{"formula": "Ni4O3(OH)2", "sg": "P-3m1", "xc": "the RPA on the spins' coupling (on r2SCAN+U's orbitals)", "RPA energy gain of ferromagnetic over antiparallel alignment [meV per magnetic atom]": -82}
{"formula": "Ni3P(110)/Cu2HgGeS4(110)", "xc": "r2SCAN+rVV10 with HSE06 band edges", "remark": "this method failed a lab check: a barrier's change between two metals on one substrate", "barrier height Φ_Bn [eV]": 0.576, "barrier height Φ_Bp [eV]": 0.507}
{"formula": "CuPtTeO6", "sg": "C2/c", "xc": "r²SCAN", "rms atomic displacement of copper per Cartesian direction at 0 K [Å]": 0.043, "rms atomic displacement of platinum per Cartesian direction at 0 K [Å]": 0.026, "rms atomic displacement of tellurium per Cartesian direction at 0 K [Å]": 0.028, "rms atomic displacement of oxygen per Cartesian direction at 0 K [Å]": 0.052}
{"formula": "MoSb2O6", "sg": "P-1", "case": "holes", "xc": "HSE06 + spin-orbit coupling", "Seebeck coefficient S at T = 900 K and doping concentration 1e+18 cm⁻³ [μV/K]": 733, "Seebeck coefficient S at T = 900 K and doping concentration 1e+19 cm⁻³ [μV/K]": 535, "Seebeck coefficient S at T = 900 K and doping concentration 1e+20 cm⁻³ [μV/K]": 337, "Seebeck coefficient S at T = 900 K and doping concentration 1e+21 cm⁻³ [μV/K]": 142}
{"formula": "Ba3Mg2", "sg": "P4/mmm", "xc": "r²SCAN", "ρ × λ (worst axis) [×10⁻¹⁶ Ω m²]": 63.2, "transport spin polarization [%]": -11}
{"formula": "TaNbCo", "sg": "Fmmm", "case": "Zn substituting for Co, 1 in 12", "xc": "r²SCAN", "energy of substitution [eV]": 0.8}
{"formula": "KPr(SO4)2", "sg": "P-1", "xc": "r²SCAN", "electron effective mass along an axis tilted 4 degrees from [10−1] [m_0]": 2.2, "electron effective mass along an axis tilted 26 degrees from [101] [m_0]": 10, "electron effective mass at 12° from the b axis [m_0]": 33}
{"formula": "Au2ZrSn", "sg": "P4/mmm", "xc": "r²SCAN", "minimum Au–Au interatomic distance [Å]": 3.01, "Zr–Sn nearest-neighbor distance [Å]": 3.01}
{"formula": "PbPtN", "sg": "P42/mmc", "xc": "GGA-PBEsol", "electronic density of states near the Fermi level (within about 0.2 eV) [states/eV per atom]": 0.342}
{"formula": "Cs4RbPu3O12", "sg": "I4/mmm", "xc": "r²SCAN", "effective density of states for holes at room temperature [cm⁻³]": 1.8e+20, "ΔE to next VB (same spin) [eV]": 0.01, "energy offset to the valence-band maximum of the other spin channel [eV]": 0.69}
{"formula": "LiAgAl2Se4", "sg": "I-4", "xc": "r²SCAN", "ρ [g cm⁻³]": 4.21, "decomposition energy (negative if stable) [meV/atom]": -2, "atomization energy per atom [eV atom⁻¹]": 3.73}
{"formula": "CaY2SnO6", "sg": "R3", "xc": "r²SCAN", "remark": "signs depend on the cell's orientation", "piezoelectric matrix element e11 (stress-charge form) [C/m2]": -0.13, "piezoelectric matrix element e14 (stress-charge form) [C/m2]": 0.02, "piezoelectric matrix element e15 (stress-charge form) [C/m2]": -0.06, "piezoelectric matrix element e22 (stress-charge form) [C/m2]": 0.04, "piezoelectric matrix element e31 (stress-charge form) [C/m2]": -0.43, "piezoelectric matrix element e33 (stress-charge form) [C/m2]": -0.78}
{"formula": "C8H28Cu2N12O6S6", "sg": "P-1", "xc": "r2SCAN+rVV10", "atomic volume [Å3/atom]": 10}
{"formula": "Rh2LiSi2", "sg": "P4/mbm", "case": "using the Rh2PdSi2 cell parameters", "xc": "r2SCAN+rVV10", "calculated band-gap energy [eV]": 0.0}
{"formula": "ordered Ba0.5Sr0.5Y2CuO5", "sg": "Pmc21", "xc": "r2SCAN+U", "formation energy per atom [eV atom⁻¹]": -3.1}
{"formula": "Cu2MgSiTe4", "sg": "I-42m", "case": "H_i defect, optimal growth conditions for forming the defect", "xc": "r2SCAN+rVV10 with HSE06 band edges", "formation energy (E_F = E_g/2) [eV]": 1.47}